First-principles data

When Li₂CsBr₂Cl (space group Cmcm) is calculated with r2SCAN+rVV10 shifted to the HSE06 gap, the E_onset (direct absorption, α = 1/μm) is 6.17 eV, the calculated blueshift of the absorption onset from the bandgap is 0.12 eV, the E_onset (direct absorption, α = 10/μm) is 6.87 eV, the α_direct at λ = 589 nm is 0.00 per μm and the photovoltaic efficiency limit of a 0.5 μm film from direct optical transitions is 0.0 %.
We ran r2SCAN+U shifted to the HSE06 gap on BaFe2Nb2(PO4)6 (space group P21/c) and found that its E_onset (direct absorption, α = 1/μm) is 4.09 eV, its calculated blueshift of the absorption onset from the bandgap is 0.06 eV, its E_onset (direct absorption, α = 10/μm) is 4.56 eV, its α_direct at λ = 589 nm is 0.00 per μm and its photovoltaic efficiency limit of a 0.5 μm film from direct optical transitions is 0.0 %.
When C₁₂H₁₂O₃SeW (space group P-1) is calculated with r2SCAN+rVV10 shifted to the HSE06 gap, the E_onset (direct absorption, α = 1/μm) is 2.96 eV, the calculated blueshift of the absorption onset from the bandgap is 0.03 eV, the E_onset (direct absorption, α = 10/μm) is 2.99 eV, the α_direct at λ = 589 nm is 0.00 per μm and the photovoltaic efficiency limit of a 0.5 μm film from direct optical transitions is 3.6 %.
We ran r2SCAN+U+rVV10 shifted to the HSE06 gap on TlSrMnCl5 (space group C2/c) and found that its E_onset (direct absorption, α = 1/μm) is 5.42 eV, its calculated blueshift of the absorption onset from the bandgap is 0.03 eV, its E_onset (direct absorption, α = 10/μm) is 5.80 eV, its α_direct at λ = 589 nm is 0.00 per μm and its photovoltaic efficiency limit of a 0.5 μm film from direct optical transitions is 0.0 %.
We ran r2SCAN+U shifted to the HSE06 gap on V₂CsP₅O₁₆ (space group Pc) and found that its E_onset (direct absorption, α = 1/μm) is 3.41 eV, its calculated blueshift of the absorption onset from the bandgap is 0.11 eV, its E_onset (direct absorption, α = 10/μm) is 5.69 eV, its α_direct at λ = 589 nm is 0.00 per μm and its photovoltaic efficiency limit of a 0.5 μm film from direct optical transitions is 1.4 %.
When GaNaFr₂F₆ (space group R-3m) is calculated with r2SCAN shifted to the HSE06 gap with spin–orbit coupling, the E_onset (direct absorption, α = 1/μm) is 7.74 eV, the calculated blueshift of the absorption onset from the bandgap is 0.11 eV, the E_onset (direct absorption, α = 10/μm) is 8.61 eV, the α_direct at λ = 589 nm is 0.00 per μm and the photovoltaic efficiency limit of a 0.5 μm film from direct optical transitions is 0.0 %.
We ran r2SCAN shifted to the HSE06 gap on Rb₂MnFeC₆N₆ (space group R-3m) and found that its E_onset (direct absorption, α = 1/μm) is 5.81 eV, its calculated blueshift of the absorption onset from the bandgap is 0.90 eV, its E_onset (direct absorption, α = 10/μm) is 5.85 eV, its α_direct at λ = 589 nm is 0.00 per μm and its photovoltaic efficiency limit of a 0.5 μm film from direct optical transitions is 0.0 %.
We ran r2SCAN+U+rVV10 shifted to the HSE06 gap on C12H24Ba2Cl2N4NiO18 (space group P-1) and found that its E_onset (direct absorption, α = 1/μm) is 4.28 eV, its calculated blueshift of the absorption onset from the bandgap is 0.45 eV, its E_onset (direct absorption, α = 10/μm) is 4.60 eV, its α_direct at λ = 589 nm is 0.00 per μm and its photovoltaic efficiency limit of a 0.5 μm film from direct optical transitions is 0.0 %.